At the DFT-r2SCAN level, CaLa5Ga3 (P63/mcm) shows a lanthanum 5d occupation number per atom of 2.3, a barycentre of the filled part of the La 5d band referenced to the Fermi energy of -1.41 eV, a lanthanum 4f occupation number per atom of 0.1, a barycentre of the filled part of the La 4f band referenced to the Fermi energy of -0.88 eV, a gallium 4s occupation number per atom of 1.2 and a barycentre of the filled part of the Ga 4s band referenced to the Fermi energy of -5.75 eV.
At the DFT-r2SCAN level, rhombohedral BiSc2S (R3m) shows a scandium 3d occupation number per atom of 2.0, a barycentre of the filled part of the Sc 3d band referenced to the Fermi energy of -2.35 eV, a bismuth 6s occupation number per atom of 1.7, a barycentre of the filled part of the Bi 6s band referenced to the Fermi energy of -10.95 eV, a bismuth 6p occupation number per atom of 3.8 and a barycentre of the filled part of the Bi 6p band referenced to the Fermi energy of -2.44 eV.
According to r2SCAN+U, rhombohedral ZrPu4O10 (R-3m) has an oxygen 2p occupation number per atom of 4.7 and an occupied O 2p band center relative to the valence band maximum of -3.19 eV.
At the DFT-r2SCAN level, Mn2GaC (R3m) shows a manganese 3d occupation number per atom of 5.6, a barycentre of the filled part of the Mn 3d band referenced to the Fermi energy of -2.89 eV, a gallium 4s occupation number per atom of 1.2, a barycentre of the filled part of the Ga 4s band referenced to the Fermi energy of -6.84 eV, a gallium 4p occupation number per atom of 2.3 and a barycentre of the filled part of the Ga 4p band referenced to the Fermi energy of -4.05 eV.
At the r2SCAN+rVV10 level, Cs2K3NaI6 (C2/m) shows a cesium 5p occupation number per atom of 6.0, an occupied Cs 5p band center relative to the valence band maximum of -6.88 eV, a potassium 3p occupation number per atom of 6.0, an occupied K 3p band center relative to the valence band maximum of -12.40 eV, an iodine 5p occupation number per atom of 5.7 and an occupied I 5p band center relative to the valence band maximum of -0.58 eV.
At the DFT-r2SCAN level, orthorhombic PtPd3Ti2 (Cmmm) shows a titanium 3d occupation number per atom of 2.7, a barycentre of the filled part of the Ti 3d band referenced to the Fermi energy of -2.40 eV, a palladium 4d occupation number per atom of 9.2, a barycentre of the filled part of the Pd 4d band referenced to the Fermi energy of -3.72 eV, a platinum 5d occupation number per atom of 9.0 and a barycentre of the filled part of the Pt 5d band referenced to the Fermi energy of -3.89 eV.
At the r2SCAN+rVV10 level, triclinic C12H17N3O7 (P-1) shows a nitrogen 2p occupation number per atom of 3.4 and an occupied N 2p band center relative to the valence band maximum of -5.65 eV.
At the r2SCAN+rVV10 level, monoclinic UBaTe4 (C2/m) shows a barium 5p occupation number per atom of 6.0, a barycentre of the filled part of the Ba 5p band referenced to the Fermi energy of -13.42 eV, a uranium 6d occupation number per atom of 2.4, a uranium 5f occupation number per atom of 3.0, a barycentre of the filled part of the U 5f band referenced to the Fermi energy of -0.58 eV and a tellurium 5s occupation number per atom of 1.8.
According to r2SCAN+rVV10, triclinic C18H18Cl2N2O2 (P-1) has a nitrogen 2p occupation number per atom of 4.0, an occupied N 2p band center relative to the valence band maximum of -6.27 eV, a chlorine 3p occupation number per atom of 5.1 and an occupied Cl 3p band center relative to the valence band maximum of -4.08 eV.
According to r2SCAN+rVV10, triclinic C16H15AgN4O3S (P-1) has a silver 4d occupation number per atom of 9.8, an occupied Ag 4d band center relative to the valence band maximum of -1.67 eV, a carbon 2p occupation number per atom of 2.9, an occupied C 2p band center relative to the valence band maximum of -5.32 eV, an oxygen 2p occupation number per atom of 4.9 and an occupied O 2p band center relative to the valence band maximum of -3.30 eV.
At the DFT-r2SCAN level, tetragonal AlGa5Ti4 (P4/m) shows a titanium 3d occupation number per atom of 3.0, a barycentre of the filled part of the Ti 3d band referenced to the Fermi energy of -1.58 eV, a gallium 4s occupation number per atom of 1.1, a barycentre of the filled part of the Ga 4s band referenced to the Fermi energy of -6.95 eV, a gallium 4p occupation number per atom of 2.3 and a barycentre of the filled part of the Ga 4p band referenced to the Fermi energy of -3.51 eV.
At the DFT-r2SCAN level, SrCu3Si (Imma) shows a copper 3d occupation number per atom of 9.8, a barycentre of the filled part of the Cu 3d band referenced to the Fermi energy of -3.43 eV, a silicon 3p occupation number per atom of 3.8 and a barycentre of the filled part of the Si 3p band referenced to the Fermi energy of -3.35 eV.
At the r2SCAN+rVV10 level, monoclinic HfAg2Te3 (P21/m) shows a tellurium 5p occupation number per atom of 4.5 and an occupied Te 5p band center relative to the valence band maximum of -2.96 eV.
At the r2SCAN+rVV10 level, triclinic C10H24CuN4O14 (P-1) shows a nitrogen 2p occupation number per atom of 3.8, an occupied N 2p band center relative to the valence band maximum of -7.13 eV, a hydrogen 1s occupation number per atom of 0.5, an occupied H 1s band center relative to the valence band maximum of -6.94 eV, a copper 3d occupation number per atom of 9.2 and an occupied Cu 3d band center relative to the valence band maximum of -1.97 eV.
According to DFT-r2SCAN, rhombohedral ZrSnB2O6 (R-3) has a boron 2p occupation number per atom of 1.0, an occupied B 2p band center relative to the valence band maximum of -5.50 eV, an oxygen 2p occupation number per atom of 4.9 and an occupied O 2p band center relative to the valence band maximum of -3.84 eV.
According to r2SCAN+rVV10, tetragonal Ag2TlRb2Br7 (I4/mmm) has a rubidium 4p occupation number per atom of 6.0, a barycentre of the filled part of the Rb 4p band referenced to the Fermi energy of -9.94 eV, a thallium 6s occupation number per atom of 2.0, a barycentre of the filled part of the Tl 6s band referenced to the Fermi energy of -3.97 eV, a thallium 6p occupation number per atom of 0.7 and a silver 4d occupation number per atom of 9.6.